Simulation summary

- B1 Ca1 Ga1 O4 in Ccc2: DFT (r2SCAN) volume of the conventional unit cell (Z = 8) 751.5 Å³, volume per atom 13.42 Å³
- As4 Bi5 Te1 in Immm: DFT-PBEsol unit cell volume (Z = 2) 551.0 Å³, volume per atom 27.55 Å³